Ir1 Pd3 (Pm-3m) / r²SCAN / theoretical band-gap energy 0.0 eV
C5H3ClN2O2 (P1) / HSE06+D3(BJ) / theoretical band-gap energy 3.7 eV
Br1 La1 O2 Sn1 (Fmm2) / r²SCAN / theoretical band-gap energy 2.6 eV
C6H6Br2N2O (P-1) / HSE06+D3 / theoretical band-gap energy 4.0 eV